orthorhombic Rb2InGaH4 (space group Amm2)
functional: LDA
ΔH_f: -0.27 eV per atom

rhombohedral Rb3Au4In (space group R3m)
functional: r²SCAN
ΔH_f: -0.28 eV per atom

hexagonal Y(OH)3
functional: r²SCAN
ΔH_f: -2.10 eV per atom
experiment: formation enthalpy -337.6 kcal/mol (298 K)

monoclinic BaZnSeS (space group P2/m)
functional: GGA-PBEsol
ΔH_f: -1.33 eV per atom

Cs5AuSe2 (space group I4/mcm)
functional: r2SCAN+rVV10
ΔH_f: -1.05 eV per atom

θ-Al2O3 (space group C2/m)
functional: r2SCAN+rVV10
ΔH_f: -3.35 eV per atom
experiment: Al2O3 (α, R-3c): formation enthalpy -1675.7 kJ/mol

KIn3CrMo11S12 (space group P1)
functional: r2SCAN+rVV10
ΔH_f: -0.67 eV per atom

orthorhombic Ag7In (space group Fmmm)
functional: HSE
ΔH_f: -0.04 eV per atom

monoclinic WNiP2 (space group P2_1/m), non-spin-polarized
functional: r2SCAN+rVV10
ΔH_f: -0.45 eV per atom

tetragonal CaSc2Se4 (space group I422)
functional: LDA
ΔH_f: -1.53 eV per atom

LiNiF4 (space group P21/c)
functional: r2SCAN+U
ΔH_f: -2.34 eV per atom

trigonal BaSrAl4O8 (space group P-31m)
functional: r²SCAN
ΔH_f: -3.33 eV per atom